Within HSE06, KZn4SbO7 (P63mc) (temperature: 300) is found to have a lattice thermal conductivity in its best direction at 300 K by the Boltzmann equation in HSE06 of 5.95 W/(m K), a mean lattice thermal conductivity with one isotope of each element at 300 K by the Boltzmann equation in HSE06 of 5.87 W/(m K), a share of the heat-carrying phonons' scattering that is by four-phonon collisions at 300 K by the Boltzmann equation in HSE06 of 15.5 %, a free path beyond which half of the heat is carried at 300 K by the Boltzmann equation in HSE06 of 45.3 nm, a lattice thermal conductivity along a at 300 K by the Boltzmann equation in HSE06 of 5.95 W/(m K) and a lattice thermal conductivity along b at 300 K by the Boltzmann equation in HSE06 of 5.95 W/(m K).